Calculated properties

Formula & Symmetry & Method & E$_{RPA}$(compound) − E$_{RPA}$(competing phases) [meV per atom] \\
\hline
Ti3Nb4WC8 & R-3m & the RPA on the rivals' mixture (on r²SCAN's orbitals) & 37 \\